Calculated properties

According to r²SCAN+rVV10, the Ti2AlC(0001)/Zn3P2(101) interface has a shortest distance across of 2.47 Å and an interface dipole of 0.69 eV.
At the r²SCAN+rVV10 level, the SrTl(111)/AgCoO2(0001) interface shows a shortest distance across of 2.39 Å and an interface dipole of -1.11 eV.
According to r²SCAN+rVV10, the tetragonal YSi2(001)/AlInAs2(100) [zincblende (110)] interface has a shortest distance across of 2.42 Å and an interface dipole of -0.405 eV.
At the r²SCAN+rVV10 level, the Ta2N(10-10)/GdScO3(110) interface shows a shortest distance across of 1.96 Å and an interface dipole of 1.38 eV.
At the r²SCAN+rVV10 level, the BP(110)/B6As(10-11) interface shows a shortest distance across of 1.81 Å and an interface dipole of -0.0300 eV.
According to r²SCAN+rVV10, P63/mmc Ta3AlC2(0001) on P21/c La2SiO5(010) has a shortest distance across of 2.09 Å and an interface dipole of 2.35 eV.
According to r²SCAN+rVV10, the SrHg(100)/Cs2Se3(010) interface has a shortest distance across of 2.94 Å.
According to r²SCAN+rVV10, the ScSb(100)/BaMgF4(010) interface has a shortest distance across of 2.26 Å and an interface dipole of 1.44 eV.
At the r²SCAN+rVV10 level, the Ta6S(10-1)/ferroelectric orthorhombic HfO2(100) interface shows a shortest distance across of 2.08 Å and an interface dipole of -0.43 eV.
At the r²SCAN+rVV10 level, the cubic C(110)/Pb3O4(100) interface shows a shortest distance across of 1.37 Å.
According to r²SCAN+rVV10, the TaB2(10-11)/TbPO4(100) interface has a shortest distance across of 1.57 Å and an interface dipole of 0.24 eV.
At the r²SCAN+rVV10 level, Fm-3m ZrN(100) on Pnma GeSe(100) shows a shortest distance across of 2.90 Å and an interface dipole of -1.63 eV.
At the r²SCAN+rVV10 level, the Hf(10-11)/Cu2ZnSiTe4(001) interface, coincidence cell 2 shows a shortest distance across of 2.66 Å and an interface dipole of -0.470 eV.
According to r²SCAN+rVV10, the Ta5B6(010)/NbAs(101) interface has a shortest distance across of 1.96 Å.
According to r²SCAN+rVV10, the ZrSi2(010)/LiBr(100) interface has a shortest distance across of 2.96 Å.
At the r²SCAN+rVV10 level, the TiGa3(101)/Rb2S(111) interface, coincidence cell 2 shows a shortest distance across of 2.31 Å and an interface dipole of 3.23 eV.
At the r²SCAN+rVV10 level, Fm-3m TaN(100) on Ia-3 Lu2O3(100) shows a shortest distance across of 1.88 Å and an interface dipole of 1.11 eV.
According to r²SCAN+rVV10, the ThTe(110)/Zn2PN3(100) interface has a shortest distance across of 2.36 Å and an interface dipole of -0.82 eV.
At the r²SCAN+rVV10 level, Fm-3m Cu(111) on P21/m In6S7(001) shows a shortest distance across of 2.19 Å and an interface dipole of -0.112 eV.
At the r²SCAN+rVV10 level, the NiAl(110)/SrAu2O4(110) interface shows a shortest distance across of 1.73 Å and an interface dipole of -0.252 eV.
According to r²SCAN+rVV10, the Pb2ZrTiO6(100) [perovskite (110)]/rhombohedral BaTiO3(11-20) interface has a shortest distance across of 1.97 Å.
At the r²SCAN+rVV10 level, the Nb4AlC3(0001)/GeSe(100) interface shows a shortest distance across of 2.62 Å and an interface dipole of 0.74 eV.
According to r²SCAN+rVV10, P21/c As2Se3(010) on P6222 CrSi2(10-10) has a shortest distance across of 2.41 Å.
According to r²SCAN+rVV10, the Pd(100)/IrAs3(100) interface has a shortest distance across of 2.31 Å and an interface dipole of 0.00 eV.